[HSE06] Ta₄GaTe₈ [#216]: sizes of the largest moments within atomic spheres (Ta) = 0.14 μB
[r²SCAN] GeSi₁₅ [#2]: elastic constant (C45) = 4.1 GPa, elastic constant (C46) = 5.2 GPa, elastic constant (C56) = -5.0 GPa
[r²SCAN] Al₄Au₄Ca₃ [#217]: elastic constant (C11) = 118 GPa, elastic constant (C12) = 55.0 GPa, elastic constant (C44) = 10.9 GPa
[r2SCAN+rVV10] Cs₂SiI₆ [#225]: density = 4.78 g/cm³, energy above competing phases = 55 meV/atom, cohesive energy = 2.64 eV/atom